Simulation summary

* Tl2NiCl5 in P4/mmm: r2SCAN+U+rVV10 largest spin moment within a sphere 1.10 μB
* Al5N2As3 in R3m: optB88-vdW density of states within about 0.2 eV of the Fermi level 0.088 states/eV per atom